DFT results

compound  space group  system  functional  remark  result
SrCu3Mn4O12  Im-3  -  hybrid DFT (HSE06)  -  calculated VBM–CBM gap 1.21 eV
Cu₁₁YSi  C2/m, monoclinic  -  DFT (r2SCAN)  -  mean Y Bader volume 14.4 Å³; mean Cu Bader volume 12.7 Å³; mean Si Bader volume 13.7 Å³
MgCdSn2P4  I-4  -  DFT (r2SCAN)  -  Kurtz–Perry effective second-harmonic generation coefficient d_KP 65.0 pm/V; maximum SHG coefficient d for parallel pump and harmonic polarizations 88.8 pm/V; Miller coefficient 0.119 pm/V
MgZn2In4Al3SnSbN12  P1  N vacancy  a hydrogen-like model (on r2SCAN+rVV10's band mass)  a hydrogen-like estimate  donor level below the CBM (DD-RSH-CAM) 0.02 eV; energy distance from the anion vacancy's deepest charge transition level to the closer band edge with the DD-RSH-CAM hybrid functional 0.02 eV
Al₅Co₂  P6₃/mmc, hexagonal  -  r2SCAN+DMFT at 600 K with a fixed double counting, paramagnetic  -  gap in the paramagnetic DMFT spectral function 0.0 eV; m*/m_DFT from DMFT 1.16; largest instantaneous local magnetic moment along one axis from DMFT 1.28 Bohr magnetons; largest dynamically screened local magnetic moment along a single axis in the paramagnetic phase (DMFT) 0.04 Bohr magnetons
Rb3Pr2HoTe6  C2/m  -  r2SCAN+rVV10  -  shortest Ho–Te bond length 3.10 angstrom; shortest Pr–Te bond length 3.20 angstrom; shortest Rb–Te bond length 3.60 angstrom
C₂₆H₂₄Cd₂N₆O₁₄  P-1, triclinic  -  r2SCAN+rVV10  -  electron effective mass at 12° from [101] 21 m_0
crystalline W₃Pt/ZrO₂, with 7 O/nm² at the interface  -  -  DFT (r2SCAN)  a learned potential made the glass; this method failed its lab check  eWF 4.755 eV
TiHfSc₁₄  Amm2, orthorhombic  -  DFT (r2SCAN)  -  total magnetic moment per atom 0.46 μB/atom
Ni₂Li₃N₂  Pmm2, orthorhombic  -  DFT (r2SCAN)  -  total magnetic moment per atom 0.01 μB/atom
Co₂DyGe₂  I4/mmm, tetragonal  -  DFT (r2SCAN)  -  average net Bader charge per Dy atom 1.64 e; average net Bader charge per Co atom -0.28 e; average net Bader charge per Ge atom -0.53 e
GaPtY  Pnma, orthorhombic  -  DFT (r2SCAN)  -  CIELAB lightness L* 74; CIE 1976 a* coordinate 3; CIELAB b* 6; C* value in CIELAB color space 7
K₂GeClBr₃  Immm, orthorhombic  in the unit cell of Rb₂GeClBr₃  hybrid DFT (HSE06)  -  lowest optical phonon frequency at Γ (imaginary shown as negative) -137.7 cm⁻¹
InTlSiF₆  P3m1, trigonal  -  DFT (r2SCAN)  -  m*_DOS (electrons) 1.8 m_0; effective density of states at the conduction band edge at 300 K 6e+19 cm⁻³; energy separation to the next conduction band 0.30 eV; effective hole mass 3.7 m_0; density of states effective mass of holes 11 m_0; effective density of states in the valence band at 300 K 9.4e+20 cm⁻³
MnNiP  P4/nmm  -  DFT-PBEsol  -  isotropic aggregate V_S 3.652 km s⁻¹; Debye characteristic temperature from elastic data 546.4 K
Mo₂V  P-3m1, trigonal  -  DFT-PBEsol  -  electronic DOS in a window of about ±0.2 eV centered on the Fermi energy 0.565 states/eV per atom; average v_F 6.338 10⁵ m/s; total-energy difference E − E_I4/mmm 12.70 meV/atom